{"compound": "CSi3", "space_group": "P2/m", "method": "LDA", "density of states N(E) averaged over approximately E_F ± 0.2 eV [states/eV per atom]": 0.185}
{"compound": "Na2SO4", "space_group": "Cmcm", "system": "electrons", "method": "HSE06 + spin-orbit coupling", "Seebeck coefficient at 900 K and a carrier concentration of 1e+18 cm⁻³ [μV K⁻¹]": -553, "Seebeck coefficient at 900 K and a carrier concentration of 1e+19 cm⁻³ [μV K⁻¹]": -356, "Seebeck coefficient at 900 K and a carrier concentration of 1e+20 cm⁻³ [μV K⁻¹]": -171}
{"compound": "TaMnP", "space_group": "P-62m", "method": "r2SCAN", "optical absorption per unit volume of a small spherical particle in water between 400 and 700 nm [μm²/μm³]": 12, "optical absorption per unit volume of a small spherical particle in water between 700 and 1350 nm [μm²/μm³]": 4.1}
{"compound": "Mg4TeSe3", "space_group": "R3m", "method": "r2SCAN+rVV10", "effective mass of electrons in the (001) plane [m0]": 0.22, "c-axis electron effective mass [m0]": 0.22}
{"compound": "TiMo3Al8", "space_group": "Pm", "method": "PBEsol", "density of states N(E) averaged over approximately E_F ± 0.4 eV [states/eV per atom]": 0.568}
{"compound": "Ca2V3O8", "space_group": "C2/m", "method": "r2SCAN+U", "average on-site IFC (Ca) [N/m]": 137, "average on-site IFC (V) [N/m]": 370, "average on-site IFC (O) [N/m]": 211}
{"compound": "Ca2ScGaTe5", "space_group": "Cmc21", "system": "(010)-oriented surface, top layer ScTe, then Te, from the bulk band edges", "method": "HSE06", "surface ionization potential (IP) [eV]": 5.41}
{"compound": "Sc3Hf3FeBi2", "space_group": "P-62m", "method": "r2SCAN", "worst-axis ρ_0λ [×10⁻¹⁶ Ω m²]": 85.7, "transport spin polarisation [%]": 63}